Computed values

[PET-OMAD-S (machine-learned potential)] rhombohedral Mo4Se3 [R-3m, no. 166]: cell volume (hexagonal axes) = 344.6 Å³, number of atoms in the cell = 21
[BLYP] CaFe4Sb12 [Im-3]: unit cell volume (34 atoms) = 839.5 Å³, volume per atom = 24.69 Å³